Computed values

Cu2HfTe3 (C2/m), Hf on Cu's site, site 4i at 0.05 0 0.15, in the growth that favours it most; r2SCAN with HSE06 band edges (remark: further charges may be stable); formation energy at the VBM for charge state +3 2.51 eV; formation energy at the VBM for charge state +2 2.32 eV; formation energy at the VBM for charge state +1 2.33 eV
BaAg2GeSe4 (I222, orthorhombic), K_{Ba} center, growth conditions most conducive to defect formation; r2SCAN+rVV10 with HSE06 band edges (remark: Its formation energy is below zero at every Fermi level, so either the crystal takes up this defect in bulk, or a competing phase that would limit it isn't listed); formation energy at the VBM for charge state 0 -0.44 eV; formation energy at the VBM for charge state -1 -0.40 eV
Ba2Ge (Pnma, orthorhombic), V_{Ge} center, growth conditions most conducive to defect formation; r2SCAN with HSE06 band edges (remark: further charges may be stable); formation energy at the VBM for charge state +2 -0.20 eV; formation energy at the VBM for charge state +1 0.10 eV; formation energy at the VBM for charge state 0 0.41 eV
kermesite (Sb2OS2) (P-1, triclinic), Sn_{Sb} center, 2i site at (0.33, 0.85, 0.59), under the growth conditions most favorable for the defect; r2SCAN+rVV10 with HSE06 band edges (remark: further charges may be stable); formation energy at the VBM for charge state +1 0.45 eV; formation energy at the VBM for charge state -1 1.97 eV
Bi7Nb3O18 (P1, triclinic), N_{O} center, Wyckoff 1a (0.24, 0.07, 0.16), at the chemical potential limit that most favors the defect; r2SCAN with HSE06 band edges; formation energy at the VBM for charge state -1 4.57 eV
Tb3ONSe2 (C2/m, monoclinic), H_{i} center, growth conditions most conducive to defect formation; r2SCAN with HSE06 band edges; formation energy at the VBM for charge state +1 -0.92 eV; formation energy at the VBM for charge state -1 3.24 eV
WMoSe4 (Cmm2), W vacancy, in the growth that favours it most; r2SCAN+rVV10 with HSE06 band edges; formation energy at the VBM for charge state +2 3.74 eV; formation energy at the VBM for charge state +1 3.54 eV; formation energy at the VBM for charge state 0 3.48 eV; formation energy at the VBM for charge state -1 4.01 eV; formation energy at the VBM for charge state -2 4.93 eV; formation energy at the VBM for charge state -3 6.18 eV
MgMoTeO6 (P2_12_12, orthorhombic), Te_{Mg} center, growth conditions most conducive to defect formation; r2SCAN+rVV10 with HSE06 band edges (remark: further charges may be stable); formation energy at the VBM for charge state +2 -3.30 eV
AgMg2AlSe4 (I-42m, tetragonal), Sr_{Ag} center, growth conditions most conducive to defect formation; r2SCAN+rVV10 with HSE06 band edges; formation energy at the VBM for charge state +1 0.20 eV; formation energy at the VBM for charge state 0 3.06 eV; formation energy at the VBM for charge state -1 6.51 eV
MgHg3Se4 (P-43m, cubic), F_{Se} center, growth conditions most conducive to defect formation; r2SCAN+rVV10 with HSE06 band edges; formation energy at the VBM for charge state +1 0.89 eV; formation energy at the VBM for charge state 0 1.65 eV; formation energy at the VBM for charge state -1 2.97 eV
BiTeI (P2_1/m, monoclinic), Te_{I} center, atomic chemical potentials pinned by the products of host decomposition; r2SCAN+rVV10 with HSE06 band edges (remark: further charges may be stable); formation energy at the VBM for charge state 0 0.97 eV; formation energy at the VBM for charge state -1 1.19 eV
Zn5TeSe4 (I-4m2), Al on Zn's site, site 4e at 0 0 0.4, in the growth that favours it most; r2SCAN with HSE06 band edges; formation energy at the VBM for charge state +1 -1.18 eV; formation energy at the VBM for charge state 0 0.88 eV